## Ga₂SiTe in I-42d
r2SCAN+rVV10 results
volume per atom: 25 Å³ per atom

## LaY₃Ni₈ in R3m
r²SCAN results
unscreened plasma energy of the conduction electrons: 2.56 eV
minimum unscreened ħω_p over polarizations: 2.49 eV
lowest plasmon energy ħω_pl: 12.83 eV
negative of the ratio of the real to the imaginary part of the permittivity at 633 nm: 0.03
percentage of solar radiation absorbed by an opaque slab: 38 %
luminous transmittance T_lum for a 10 nm thin film: 18 %

## InSbF₆ in C2/m
r²SCAN results
remark: has imaginary modes
most negative phonon frequency: -85 cm-1
maximum phonon frequency: 556 cm-1

## Mg₂TiO₄ in C2/m
G0W0+BSE results
Eb^exc of the direct-exciton ground state: 1.241 eV
photon energy of the first optically allowed exciton resonance: 3.994 eV
index of refraction at 589 nm (excitons included): 1.988
experiment: Mg2TiO4 (cubic, Fd-3m): refractive index 1.959 (at 589 nm)

## Ca₂Cu₃AuSn₄ in P-4m2
r²SCAN results
mean Bader charge on calcium atoms: 1.43 e
mean Bader charge on copper atoms: -0.41 e
mean Bader charge on gold atoms: -1.04 e
mean Bader charge on tin atoms: -0.15 e

## CuAgB₂O₄ in C2
r2SCAN+rVV10 results
formation energy from the elements: -1.6 eV atom⁻¹

## CuBe2GaSe4 in I-42m
r²SCAN results
electron effective mass m*: 0.49 mₑ

## CaRhSbO6 in P-31c
r²SCAN results
electric field gradient (EFG) Vzz at calcium nuclei: -1.36 ×10²¹ V/m²
EFG asymmetry parameter η at the Ca site: 0.37
magnitude of CQ(Ca): 1.34 MHz
max. NQR freq. (Ca): 0.283 MHz
electric field gradient (EFG) Vzz at rhodium nuclei: 6.19 ×10²¹ V/m²
EFG asymmetry parameter η at the Rh site: 0.57

## Ca₄AsPO in I4mm, electron carriers
HSE06 + SOC results
maximum PF/τ at 300 K: 2.8 ×10¹⁰ W/(m K² s)
maximum PF/τ at 600 K: 7.3 ×10¹⁰ W/(m K² s)
maximum PF/τ at 900 K: 13 ×10¹⁰ W/(m K² s)

## Ti₃AlN(111)/ScAlN₂(100) [wurtzite (11-20)] stack
r2SCAN+rVV10 results
remark: this method failed a lab check: work of separation
work of separation: 3.18 J m-2

## VFeAs₂ in Pmc2₁
r²SCAN results
formation energy from the elements: -0.3 eV atom⁻¹

## LaMnRuGe₂ in I-4m2
r2SCAN + SOC results
orbital contribution to the Ru magnetic moment with spins oriented along the c axis: 0.040 μ_B

## 1T'-MoTe₂(001)/Sn₂S₃(001) stack
r2SCAN+rVV10 results
shortest interatomic distance across the interface: 3.42 Å
interface dipole barrier: -0.17 eV

## Na₃VO₂(HIO₆)·5H₂O in P-1
r2SCAN+rVV10 results
interlayer binding energy without relaxation of the isolated layer: 76.2 meV/Å^2
interlayer d-spacing of the bulk: 7.82 Å
min. interlayer contact length: 1.71 Å

## chalcopyrite BeGeP₂, at a temperature of 600 K
r²SCAN results
size of cubic forces relative to harmonic forces in per cent for classical thermal motion: 20
percentage of the inverse lifetime of heat-carrying phonons due to four-phonon collisions: 13
tunnelling contribution as a percentage of thermal conductivity: 1

## HfTi₅N₅ in C2/m, neutral titanium-site vacancy, 2c site (0, 0, 0.5), under Ti-rich conditions
r²SCAN results
energy of formation with atoms fixed at their unrelaxed positions: 3.07 eV
net magnetic moment change Δμ: 0.0 μ_B

## Ba4MnSn3O12 in Im-3m
r2SCAN+U results
5p-projected electron count per Ba site in the occupied bands: 5.9
occupied Ba 5p band centre relative to the VBM: -10.25 eV
3d-projected electron count per Mn site in the occupied bands: 4.8
occupied Mn 3d band centre relative to the VBM: -3.76 eV
5s-projected electron count per Sn site in the occupied bands: 0.6
occupied Sn 5s band centre relative to the VBM: -7.01 eV

## EuClF in P4/nmm
r2SCAN shifted to the HSE06 gap results
n(E ⊥ c) at 589 nm: 1.85
real part of the refractive index for E ∥ c at 589 nm: 1.80

## C₈H₆N₂O₂Se₄ in P-1
r2SCAN+D4 results
formation energy from the elements: -0.1 eV atom⁻¹

## P41212 Ti5Si4(100) on Pnma SrY2O4(100)
r2SCAN+rVV10 results
remark: this method failed a lab check: work of separation
work of separation: 1.83 J m-2

## RbAlP in C2/m, same cell size and shape as RbInP
r²SCAN results
Debye temperature from elastic wave velocities: 218.6 K

## TlInS₂-III, gap: HSE06, wavelength: 589, thickness: 500
r2SCAN+rVV10 with independent particles and HSE06's gap, where absorption reaches 1 per μm results
remark: by direct transitions alone, 1.23 eV above the indirect gap
absorption onset (α = 1 μm⁻¹): 2.11 eV

## RuRh2Ga3 in P4/mmm
r²SCAN results
stiffness coefficient c11: 343 GPa
stiffness coefficient c12: 156 GPa
stiffness coefficient c13: 150 GPa
stiffness coefficient c33: 354 GPa
stiffness coefficient c44: 93.6 GPa
stiffness coefficient c66: 100 GPa

## SrZnOSe in P6₃mc
r²SCAN results
remark: signs depend on the cell's orientation
piezoelectric coefficient d15: 13.0 pC/N
piezoelectric coefficient d31: 3.6 pC/N
piezoelectric coefficient d33: -5.7 pC/N

## ordered Nb₀.₅Ta₀.₅Mo₂ in Cmm2
PET-OMAD-S (machine-learned potential) results
G_VRH: 74.13 GPa
modulus of elasticity (Hill average): 200.5 GPa
ν (Hill average): 0.352
longitudinal sound speed in the polycrystalline material: 5.345 km s⁻¹
polycrystalline shear wave velocity: 2.552 km s⁻¹
Debye temperature from elastic wave velocities: 339.2 K

## skippenite (Bi2Se2Te) in R-3m, Zn substituting for Bi, 1 in 14
LDA results
remark: doubtful: it includes the strain energy of another functional's geometry
substitution energy E_sub: 0.3 eV

## CoSbS₃ in Pnma, nickel replacing antimony, under the most favorable growth conditions for the defect
r2SCAN with HSE06 band edges results
E_form (EF at midgap): 0.92 eV

## Sn₄AsTe₃ in P4/mmm
r2SCAN+rVV10 results
formation energy from the elements: -0.2 eV atom⁻¹

## NbCoPd₄ in Amm2
PBEsol results
formation energy from the elements: -0.2 eV atom⁻¹

## Pd5Zn2Al in Pbam
r²SCAN results
unscreened plasma energy of the conduction electrons: 4.46 eV
minimum unscreened ħω_p over polarizations: 4.22 eV
negative of the ratio of the real to the imaginary part of the permittivity at 633 nm: 0.61
percentage of solar radiation absorbed by an opaque slab: 34 %
luminous transmittance T_lum for a 10 nm thin film: 27 %
hyperbolic window width: 0.00 eV

## ZrSc₅Ru₈In₂ in P2/m
r²SCAN results
Debye temperature from elastic wave velocities: 381.9 K

## NH₄HCO₂ in Pc
r2SCAN+rVV10 results
valence-band hole effective mass at an angle of 8° to c: 2.1 mₑ
effective mass of holes in the b direction: 2.1 mₑ
hole effective mass at 8° from the a* axis: 18 mₑ